Calculated properties

MACE-MPA-0 (machine-learned potential) gives CoAg5 (space group P4/mmm) a bulk modulus of 92 GPa.